## Sc2AsSe (space group Imma), spin-orbit: if heavy
anisotropic Eliashberg theory in r2SCAN results
anisotropic Eliashberg T_c (r2SCAN, with any spin-orbit correction): 0.0 K

## Heusler Ru2TiAl, spin-orbit: if heavy
anisotropic Eliashberg theory in r2SCAN results
anisotropic Eliashberg T_c (r2SCAN, with any spin-orbit correction): 2.0 K

## ThSi2-type BaGe2, spin-orbit: if heavy
anisotropic Eliashberg theory in r2SCAN results
anisotropic Eliashberg T_c (r2SCAN, with any spin-orbit correction): 4.8 K

## monoclinic Li2PdH3 (space group C2/m), spin-orbit: if heavy
anisotropic Eliashberg theory in r2SCAN results
anisotropic Eliashberg T_c (r2SCAN, with any spin-orbit correction): 0.0 K

## tetragonal Mg6Zr2Zn (space group I4/mmm), spin-orbit: if heavy
anisotropic Eliashberg theory in r2SCAN results
anisotropic Eliashberg T_c (r2SCAN, with any spin-orbit correction): 1.6 K